Calculated properties

crystal, space group, method, real part of the dielectric constant at a wavelength of 633 nm, imaginary permittivity ε″ at 633 nm
CaPt2Sn2, P4/nmm, r2SCAN meta-GGA, -10, 13